DFT results

r2SCAN+rVV10 gives La3RuTe in Pnma a calculated E_gap with SO coupling of 0.00 eV.
r2SCAN gives orthorhombic Y3PtO in No. 63 a calculated E_gap with SO coupling of 0.00 eV.